Calculated properties

According to GGA-PBE, Sn₇Si₅ [P3m1, No. 156] has a cell volume (12 atoms) of 356.1 Å³.
At the LDA level, TmZn [Pm-3m] shows a cell volume of 40.82 Å³ and a number of atoms in the cell of 2.